DFT results

| formula | symmetry | functional | remark | result |
|---|---|---|---|---|
| Sc<sub>5</sub>Sb | No. 65 | DFT-r2SCAN | - | colour CIELAB (L*) 72; colour CIELAB (a*) 2; colour CIELAB (b*) 4; colour CIELAB (C*) 5 |
| Na2Sn2S3 | Cm | r2SCAN+rVV10 | - | elastic constant (C46) -6.1 GPa |
| TlNiS | No. 14 | r2SCAN+rVV10 | - | states at the Fermi level per eV per atom of its element (Tl 6s) 0.004; states at the Fermi level per eV per atom of its element (Tl 6p) 0.013; states at the Fermi level per eV per atom of its element (Ni 3d) 0.078; states at the Fermi level per eV per atom of its element (S 3p) 0.047 |
| AgGaSeS | No. 24 | r2SCAN + spin-orbit coupling | - | valence spin splitting 23 meV; valence spin splitting coefficient α 0.28 eV Å; conduction spin splitting 0.00 meV; conduction spin splitting coefficient α 0.06 eV Å |
| Sr2CdO3 | I4/mmm | DFT-PBEsol | - | calculated smallest direct gap 1.793 eV |
| Cs3RbAu6S5 | P31m | r2SCAN+rVV10 | - | hole mass (in the ab plane) 3.7 m_e; hole mass (along c) 3.4 m_e |
| Lu2Ge2O7 | C2/m | DFT-r2SCAN | - | quadrupole coupling size (Ge) 28.0 MHz; highest NQR line (Ge) 4.66 MHz |
| Si<sub>2</sub>ON<sub>2</sub> | No. 41 | DFT-r2SCAN | - | net moment 0.00 μB per atom |
| NiPdSn | No. 11 | DFT-r2SCAN | - | quadrupole coupling size (Pd) 108 MHz; highest NQR line (Pd) 31.6 MHz; field gradient Vzz (Sn) -6.54 ×10²¹ V/m²; field gradient's asymmetry (Sn) 0.40 |
| La<sub>7</sub>In | No. 225 | DFT-r2SCAN | - | field gradient Vzz (In) 0.00 ×10²¹ V/m² |
| Ca<sub>3</sub>PdSi<sub>3</sub> | No. 12 | DFT-r2SCAN | - | interband ε2 (3 eV) 11; interband ε2 (5 eV) 6.8 |
| Y<sub>2</sub>MgRu<sub>2</sub> | No. 127 | DFT-r2SCAN | - | colour CIELAB (L*) 81; colour CIELAB (a*) -1; colour CIELAB (b*) 1; colour CIELAB (C*) 1 |
| BaLaBi | I4/mmm | DFT-r2SCAN | - | volume 40.3 Å³ per atom |
| NaAg<sub>2</sub>SnF<sub>8</sub> | No. 10 | r2SCAN+rVV10 shifted to the HSE06 gap | - | refractive index at 589 nm (along b) 0.47; refractive index at 589 nm (at 16° from a) 1.50; refractive index at 589 nm (at 23° from c) 1.56 |
| BaHf(AsO<sub>4</sub>)<sub>2</sub> | No. 12 | DFT-r2SCAN | has imaginary modes | most imaginary phonon frequency -42 cm-1; highest phonon frequency 978 cm-1; highest longitudinal phonon frequency at gamma 963 cm-1 |
| fcc Ag(110)/anti-ThCr2Si2-type La<sub>2</sub>BiO<sub>2</sub>(101) interface | - | r2SCAN+rVV10 | - | work of separation 1.18 J/m²; shortest distance across 2.52 Å; contact potential 0.826 eV |